With r2SCAN, we obtain for gamma-Li2BeSiO4 an electronic permittivity of 2.63, an ionic permittivity of 3.76, a refractive index of 1.62, a birefringence of 0.022, a reflectance below the gap of 0.056 and an electronic polarisability of 6.05 Å³ per formula unit. Measurements on Li2BeSiO4 (liberite, Pc) find a refractive index of 1.622 (at 589 nm, least principal value).
With HSE06, we obtain for Na3InCl6 (space group P-31c) an electronic permittivity of 2.59, a refractive index of 1.61, a birefringence of 0.018, a reflectance below the gap of 0.054 and an electronic polarisability of 20.6 Å³ per formula unit.
With HSE06, on the structure from r²SCAN+U, we obtain for FeMoO3 (space group R-3) an electronic permittivity of 8.21.
With HSE06, we obtain for Y3AgO6 (space group P-1) an electronic permittivity of 4.63, a refractive index of 2.15, a birefringence of 0.418, a reflectance below the gap of 0.134 and an electronic polarisability of 17.6 Å³ per formula unit.
Calculations on Tl2O (space group R-3m) with r²SCAN and r²SCAN+rVV10 yield an electronic permittivity of 12.4, an ionic permittivity of 15.0, a refractive index of 3.52, a birefringence of 0.238, a reflectance below the gap of 0.311 and an electronic polarisability of 12.8 Å³ per formula unit.
Calculations on Zn4MnSe5 (space group Cm) with HSE06 yield an electronic permittivity of 5.90, a refractive index of 2.43, a birefringence of 0.006, a reflectance below the gap of 0.174 and an electronic polarisability of 34.3 Å³ per formula unit.
Calculations on In2VTe4 (space group P-3m1) with HSE06 yield an electronic permittivity of 8.00, a refractive index of 2.83, a birefringence of 0.057, a reflectance below the gap of 0.228 and an electronic polarisability of 38.5 Å³ per formula unit.
With HSEsol, we obtain for Ca3LaSb3 (space group P213) an electronic permittivity of 11.81, a lowest optical vibration at Γ of 53 cm⁻¹ and a highest vibration at Γ, with the longitudinal shift of 201 cm⁻¹.
Calculations on CuRhSnS4 (space group Imma) with r2SCAN yield an electronic permittivity of 11.2, an ionic permittivity of 2.77, a refractive index of 3.34, a birefringence of 0.089, a reflectance below the gap of 0.291 and an electronic polarisability of 24.1 Å³ per formula unit.
Calculations on fibrous red P (space group P-1) with HSE06 yield an electronic permittivity of 7.35, a refractive index of 2.71, a birefringence of 0.667, a reflectance below the gap of 0.213 and an electronic polarisability of 3.60 Å³ per formula unit. In experiments on P (black phosphorus, Cmce), the size of the birefringence is 0.245 (at 520 nm). In experiments on P (white, I-43m), the refractive index is 2.093 (at 657 nm).
With HSE06, we obtain for Cu8Fe2O5(PO4)4 (space group C2) an electronic permittivity of 3.59, a refractive index of 1.89, a birefringence of 0.035, a reflectance below the gap of 0.096 and an electronic polarisability of 45.9 Å³ per formula unit.
Calculations on C11H10Cl2N4OZn (space group Fdd2) with HSE06 yield an electronic permittivity of 2.67, a refractive index of 1.63, a birefringence of 0.053, a reflectance below the gap of 0.058 and an electronic polarisability of 29.5 Å³ per formula unit.